At the PBE level, Pt<sub>3</sub>Zn<sub>3</sub>Ga<sub>2</sub> (space group Pmm2, no. 25) shows a cell volume V (Z = 1) of 121.3 Å³.

According to r2SCAN, KHgN₃O₆ (space group No. 146) has a cell volume V (hexagonal axes) of 478.1 Å³ and a number of atoms in the cell of 33.

According to revTPSS, NbGe<sub>2</sub> (space group P6<sub>2</sub>22, no. 180) has a cell volume V (Z = 3) of 142.7 Å³.

According to r2SCAN, V<sub>3</sub>WRu<sub>2</sub> (space group P4/mmm, no. 123) has a cell volume V (Z = 1) of 82.27 Å³.

At the r2SCAN+rVV10 level, HgZnTe2 (space group I-42d) shows a cell volume V of 498.4 Å³ and a number of formula units Z of 4.

At the r2SCAN+rVV10 level, CsLaMnTe₃ (space group No. 63) shows a cell volume V of 932.2 Å³ and a number of atoms in the cell of 24.

According to r2SCAN+rVV10, NaYS<sub>2</sub> (space group R-3m, no. 166) has a cell volume V (hexagonal axes, Z = 3) of 267.8 Å³.

According to r2SCAN, Mn<sub>3</sub>FeGa<sub>2</sub> (space group Cm, no. 8) has a cell volume V of 164.4 Å³ and a number of formula units Z of 2.

At the HSE06 level, Bi<sub>3</sub>ZnGe<sub>3</sub>As<sub>5</sub>O<sub>24</sub> (space group P3, no. 143) shows a cell volume V (36 atoms) of 409.3 Å³ and a volume per atom of 11.37 Å³.

At the LDA level, LiYAuIn (space group F-43m, no. 216) shows a cell volume V of 299.4 Å³, a number of formula units Z of 4 and a volume per atom of 18.71 Å³.

According to GAM, W<sub>2</sub>Co<sub>3</sub>Al<sub>3</sub> (space group P4mm, no. 99) has a cell volume V of 104.4 Å³ and a number of formula units Z of 1.

According to PBEsol, NaLa<sub>2</sub>TaO<sub>6</sub> (space group P2<sub>1</sub>/c, no. 14) has a cell volume V (20 atoms) of 274.3 Å³ and a volume per atom of 13.71 Å³.

At the r2SCAN+D3(BJ) level, Rh<sub>8</sub>Cu (space group I4/mmm, no. 139) shows a cell volume V of 240.8 Å³ and a number of formula units Z of 2.

At the PBE+U level, Rb<sub>2</sub>Ni<sub>3</sub>PbF<sub>12</sub> (space group R-3m, no. 166) shows a cell volume V (hexagonal axes, 54 atoms) of 909.4 Å³.

At the PET-MAD-S 1.6 (machine-learned potential) level, HfWO<sub>4</sub> (space group Pc, no. 7) shows a cell volume V (Z = 2) of 131.3 Å³.

According to r2SCAN+U, Mn<sub>2</sub>Cr<sub>3</sub>O<sub>10</sub> (space group P4<sub>2</sub>/mnm, no. 136) has a cell volume V (Z = 2) of 281.1 Å³ and a volume per atom of 9.370 Å³.